orthorhombic CH5N5O in Fdd2, #43 by r²SCAN+rVV10 → me* along c 2.5 m₀
hexagonal molybdenum diselenide in P-6m2, #187 by r²SCAN+rVV10 → effective mass of conduction electrons within the a–b plane 0.76 m₀, me* along c 0.75 m₀; vs experiment: MoSe2 (P63/mmc): electron mass = 0.8 m_e (monolayer)
orthorhombic Ba(BF4)F in Amm2, #38 by r2SCAN meta-GGA → electron effective mass along the a axis 0.54 m₀, electron effective mass along the b axis 0.60 m₀, me* along c 0.61 m₀
AlNS2Cl6 in P21/m by r²SCAN+rVV10 → electron effective mass along the b axis 2.1 m₀
monoclinic La2PN in P2/c, #13 by r2SCAN meta-GGA → effective mass of electrons at an angle of 3° to the normal of the ab plane 0.30 m₀, electron effective mass at 3° from the a axis 0.91 m₀, electron effective mass along the b axis 1.4 m₀
monoclinic Tl3Sr2NpS6 in C2/m, #12 by r²SCAN+rVV10 → electron effective mass along the b axis 5.5 m₀, effective electron mass at 5° to the c direction 25 m₀, effective mass of electrons at an angle of 5° to the normal of the (100) plane 30 m₀
orthorhombic Sr2PN3 in Cmce, #64 by r2SCAN meta-GGA → electron effective mass along the b axis 0.39 m₀, me* along c 0.55 m₀, electron effective mass along the a axis 0.98 m₀
hexagonal K3Mo2O6F3 in P63/mmc, #194 by r2SCAN meta-GGA → effective mass of conduction electrons within the a–b plane 3.9 m₀, me* along c 18 m₀
C11H10N2O5S in P-1 by r²SCAN+rVV10 → effective electron mass at 19° to the [011] direction 4.0 m₀, effective electron mass at 19° to the [01−1] direction 5.6 m₀, effective mass of electrons at an angle of 5° to the normal of the (100) plane 34 m₀
orthorhombic potassium difluoroiodate in Pca21, #29 by r2SCAN meta-GGA → me* along c 0.80 m₀, electron effective mass along the a axis 2.5 m₀, electron effective mass along the b axis 2.9 m₀
KYbBi in P4/nmm by r²SCAN+rVV10 → effective mass of conduction electrons within the a–b plane 0.61 m₀, me* along c 0.59 m₀
orthorhombic CuCdPu2O8 in Cmmm, #65 by r2SCAN meta-GGA → electron effective mass along the a axis 1.7 m₀, electron effective mass along the b axis 2.1 m₀, me* along c 4.3 m₀
monoclinic YAl3O6 in C2/c, #15 by r2SCAN meta-GGA → electron effective mass at 26° from the a axis 0.48 m₀, electron effective mass along the b axis 0.54 m₀, effective mass of electrons at an angle of 26° to the normal of the ab plane 0.59 m₀
triclinic Li2CaPuCl8 in P-1, #2 by r²SCAN+rVV10 → effective mass of electrons at an angle of 9° to the normal of the ab plane 44 m₀
monoclinic Cs2CaCrI6 in C2/m, #12 by r²SCAN+U+rVV10 → electron effective mass along the b axis 1.1 m₀, electron effective mass along the a axis 17 m₀
monoclinic Ba4LaIr3O12 in C2/m, #12 by r2SCAN meta-GGA → electron effective mass along the a axis 1.3 m₀, electron effective mass along the b axis 9.9 m₀
orthorhombic K2Ni3Se4 in Fddd, #70 by r2SCAN meta-GGA → me* along c 0.96 m₀, electron effective mass along the b axis 0.97 m₀, electron effective mass along the a axis 1.6 m₀
orthorhombic La2CuSbS5 in Cmc21, #36 by r2SCAN meta-GGA → me* along c 0.47 m₀, electron effective mass along the a axis 0.66 m₀, electron effective mass along the b axis 1.0 m₀
orthorhombic BaAgScSe2S in Cmcm, #63 by r2SCAN meta-GGA → electron effective mass along the a axis 0.44 m₀, electron effective mass along the b axis 1.4 m₀, me* along c 1.6 m₀
orthorhombic CuPaS3 in Cmcm, #63 by r2SCAN meta-GGA → electron effective mass along the a axis 5.0 m₀, me* along c 9.8 m₀, electron effective mass along the b axis 26 m₀
rhombohedral Bi6NpO12 in R-3, #148 by r2SCAN meta-GGA → effective mass of conduction electrons within the a–b plane 12 m₀, me* along c 2.7 m₀
monoclinic MnMo2S4 in C2/m, #12 by r2SCAN meta-GGA → electron effective mass along the b axis 0.87 m₀, effective mass of electrons at an angle of 4° to the normal of the ab plane 7.7 m₀, electron effective mass at 4° from the a axis 12 m₀
monoclinic C6H18F4GeP2 in P21/c, #14 by r²SCAN+rVV10 → effective electron mass at 2° to the c direction 1.4 m₀, effective mass of electrons at an angle of 2° to the normal of the (100) plane 2.1 m₀, electron effective mass along the b axis 3.1 m₀
orthorhombic Na2ZnBr4 in Pnma, #62 by r²SCAN+rVV10 → me* along c 0.37 m₀, electron effective mass along the b axis 0.38 m₀, electron effective mass along the a axis 0.42 m₀
orthorhombic CH7F5N4Zr in Pnma, #62 by r²SCAN+rVV10 → electron effective mass along the a axis 7.4 m₀, electron effective mass along the b axis 19 m₀
triclinic CoMn2(PO4)3 in P-1, #2 by r²SCAN+U → effective electron mass at 4° to the [1−10] direction 0.84 m₀, effective electron mass at 3° to the [110] direction 0.95 m₀
monoclinic Cs2Pr2PaS6 in C2/m, #12 by r²SCAN+rVV10 → effective electron mass at 16° to the [101] direction 0.86 m₀, electron effective mass along the b axis 1.1 m₀, effective electron mass at 6° to the [10−1] direction 1.6 m₀
rhombohedral AgMn2PaO6 in R3, #146 by r²SCAN+U → effective mass of conduction electrons within the a–b plane 2.2 m₀, me* along c 1.8 m₀
monoclinic C9H3Co2FO6 in C2/c, #15 by r²SCAN+rVV10 → electron effective mass along the b axis 49 m₀
monoclinic Cs3La2PuS6 in C2/m, #12 by r²SCAN+rVV10 → effective mass of electrons at an angle of 4° to the normal of the (100) plane 19 m₀, electron effective mass along the b axis 29 m₀
monoclinic Rb2PaI4Cl2 in C2/m, #12 by r²SCAN+rVV10 → electron effective mass along the b axis 3.0 m₀, electron effective mass at 6° from the a axis 35 m₀
trigonal manganese silicon telluride in P-31c, #163 by r²SCAN+rVV10 → effective mass of conduction electrons within the a–b plane 0.55 m₀, me* along c 2.4 m₀